Computed values

Crystal & Symmetry & Case & Theory & Result & measured \\
\hline
BaCaRh2Ge2 & P4mm & - & r2SCAN+rVV10 & DOS at the Fermi level 0.52 per eV per atom & - \\
Co2FeIr & Fm-3m, #225 & - & DFT-r2SCAN & volume per atom 12.4 Å³/atom & - \\
Na2PdSe2 & Cmc21, #36 & holes & HSE06 with spin–orbit coupling & 900 K Seebeck coefficient when doped to 1e+18 carriers per cubic centimeter 726 uV/K; 900 K Seebeck coefficient when doped to 1e+19 carriers per cubic centimeter 529 uV/K; 900 K Seebeck coefficient when doped to 1e+20 carriers per cubic centimeter 333 uV/K; 900 K Seebeck coefficient when doped to 1e+21 carriers per cubic centimeter 156 uV/K & - \\
Cu2Si2Tb & I4/mmm, #139 & - & DFT-r2SCAN & number of electrons in occupied 5d states per Tb atom 2.4; occupied Tb 5d band center relative to the Fermi level -3.01 eV; number of electrons in occupied 3d states per Cu atom 9.7; occupied Cu 3d band center relative to the Fermi level -3.89 eV; number of electrons in occupied 3p states per Si atom 3.2; occupied Si 3p band center relative to the Fermi level -3.68 eV & - \\
interface of AlxGa1−xP (x = 0.6875) with GaP on GaP(110) & - & - & HSE06 with spin–orbit coupling & conduction band offset ΔEc (positive if lower in Al0.6875Ga0.3125P) 0.419 eV; valence band offset ΔEv (positive if lower in GaP) -0.395 eV; computed band gap of Al0.6875Ga0.3125P 2.19 eV; computed band gap of GaP 2.22 eV & - \\
CrMn2Co & Fm-3m & - & DFT-r2SCAN & Bader partial charge averaged over Cr sites 0.25 e; Bader partial charge averaged over Mn sites 0.18 e; Bader partial charge averaged over Co sites -0.60 e & - \\
TiS3 & P21/m & - & r2SCAN+rVV10 & shear modulus 27.5 GPa; Young's modulus 68.4 GPa; Poisson's ratio ν 0.24; ρ_calc 3.22 g/cm³; bulk modulus B 39.2 GPa; universal anisotropy index (5G_V/GR + KV/KR − 6) 2.8 & density 3.25 g/cm³ (x-ray) \\
C2I12NY7 & P-1, #2 & - & r2SCAN+rVV10 & formation enthalpy -1.54 eV per atom & - \\
GaNbTi2 & P4/mmm, #123 & - & DFT-r2SCAN & spectral reflectance R(λ) at 450 nm 56 %; spectral reflectance R(λ) at 550 nm 56 %; spectral reflectance R(λ) at 633 nm 53 %; spectral reflectance R(λ) at 650 nm 55 % & - \\
MgMoO4 (magnesium molybdate) & I41/amd, #141 & holes & r2SCAN with spin–orbit coupling & 300 K Seebeck coefficient when doped to 1e+18 carriers per cubic centimeter 794 uV/K; 300 K Seebeck coefficient when doped to 1e+19 carriers per cubic centimeter 596 uV/K; 300 K Seebeck coefficient when doped to 1e+20 carriers per cubic centimeter 400 uV/K; 300 K Seebeck coefficient when doped to 1e+21 carriers per cubic centimeter 212 uV/K & - \\
LiTaTe3O12 & P1 & - & DFT-r2SCAN & volume per atom 11.5 Å³/atom & - \\
NaO2V & C2/m, #12 & - & r2SCAN+U & RMS atomic displacement (O, a axis, 298 K) 0.072 Å; √⟨u_b²⟩ of O at 298 K 0.067 Å; √⟨u_c²⟩ of O at 298 K 0.073 Å & - \\